DFT results

RhGaSe3 in No. 11; r2SCAN+rVV10; m*_DOS,h 3.1 mₑ; effective density of states at the valence band edge at room temperature 1.4e+20 cm^-3; splitting of the top two valence bands 0.03 eV